Simulation summary

| formula | space group | case | theory | remark | substitution energy [eV] |
|---|---|---|---|---|---|
| CuSiO3 | Pmma | Pt substituting for Cu, 1 in 6 | r²SCAN+rVV10 | not the ground state | 1.67 |